Compound & Space group & Functional & Result \\
\hline
CmIr₂ & #227 & r2SCAN & Cm 6d partial density of states at the Fermi level per eV per Cm atom 0.24; Cm 5f partial density of states at the Fermi level per eV per Cm atom 0.045; Ir-5d N(EF) per eV per Ir atom 0.49 \\
NbFe₄Ni & #216 & r2SCAN & Nb-4d N(EF) per eV per Nb atom 0.65; Fe-3d N(EF) per eV per Fe atom 0.44; Ni-3d N(EF) per eV per Ni atom 0.40 \\
ScZr2Ni4Ge2Si2 & Immm & r2SCAN & Sc-3d N(EF) per eV per Sc atom 0.88; Zr-4d N(EF) per eV per Zr atom 0.51; Ni-3d N(EF) per eV per Ni atom 0.74; Ge-4s N(EF) per eV per Ge atom 0.013; Ge-4p N(EF) per eV per Ge atom 0.18; Si-3p N(EF) per eV per Si atom 0.36 \\
La₅Ga₃ & #140 & r2SCAN & La-5d N(EF) per eV per La atom 1.04; La-4f N(EF) per eV per La atom 0.098; Ga-4s N(EF) per eV per Ga atom 0.030; Ga-4p N(EF) per eV per Ga atom 0.37 \\